intermetallic Y6Mg5Bi [Immm, No. 71]; r²SCAN; perceptual lightness L* 79; CIELAB a* (+ red, − green) 2; CIELAB b* 1; C* 2
SrGe6N8 [Imm2, No. 44]; r2SCAN shifted to the HSE06 gap; n(0) 2.17; optical permittivity ε_opt 4.70; refractive index n (λ = 589 nm) 2.23; Δn(λ → ∞) 0.027; birefringence at 589 nm 0.035; constringence 27
potassium tantalum sulfide KTaS5 [P21/c, No. 14]; HSE06, on the structure from r2SCANh, of the electrons alone, at long wavelengths; HSE06 refractive index 2.247; birefringence Δn calculated with HSE06 0.529
intermetallic LaGa2Al2 [I4/mmm, No. 139]; r²SCAN; root-mean-square displacement of La along one axis at 298 K 0.085 Å; root-mean-square displacement of Ga along one axis at 298 K 0.093 Å; root-mean-square displacement of Al along one axis at 298 K 0.098 Å